Q: What does MACE-MPA-0 (machine-learned potential) give for Ni3Li2SbO8 [R-3m]?
A: The volume of the unit cell (hexagonal axes, Z = 3) is 438.7 Å³.

Q: What does r²SCAN+rVV10 give for NpBiRb2S4 [P2/m]?
A: The volume of the unit cell (Z = 1) is 228.5 Å³.

Q: What does rev-vdW-DF2 give for Po2Te [P-3m1]?
A: The volume of the unit cell is 106.5 Å³ and the number of formula units Z is 1.

Q: What does PET-OMat-S (machine-learned potential) give for Sc2S [P6_3/mmc]?
A: The volume of the unit cell is 125.8 Å³ and the number of formula units Z is 2.

Q: What does r²SCAN+rVV10 give for In2Te [P-3m1]?
A: The volume of the unit cell (Z = 1) is 90.42 Å³ and the volume per atom is 30.14 Å³.

Task: estimate the DFT-HSE06 result for Ni2Ti [Fd-3m].
Answer: volume of the unit cell (Z = 8) 292.6 Å³

Q: What does PET-OMat-S+D3(BJ) (machine-learned potential) give for Al4Sb2AsP [P-42m]?
A: The volume of the unit cell is 200.7 Å³ and the number of atoms in the cell is 8.

Q: What does DFT-r2SCAN give for SnCoMn2 [F-43m]?
A: The volume of the unit cell is 238.8 Å³ and the number of atoms in the cell is 16.

Task: estimate the DFT-PBEsol result for CrAg3Sc3Se8 [R-3m].
Answer: volume of the unit cell (hexagonal axes, 45 atoms) 975.2 Å³ and volume per atom 21.67 Å³

Q: What does DFT-PBEsol give for LiMg2 [C2/c]?
A: The volume of the unit cell is 254.8 Å³ and the number of atoms in the cell is 12.

Task: estimate the DFT-r2SCAN result for Re3Cu2N6 [P6_3/mcm].
Answer: volume of the unit cell (22 atoms) 252.8 Å³

Task: estimate the PET-MAD-S 1.6 (machine-learned potential) result for Nb3Bi4LiO14 [C2/c].
Answer: volume of the unit cell 1199 Å³ and number of atoms in the cell 88